| Formula | Functional | Remark | Hole barrier [eV] |
|---|---|---|---|
| Mg3Al on amorphous HfO2 | r2SCAN with HSE06 band edges | a learned potential made the glass; doubtful | 4.56 |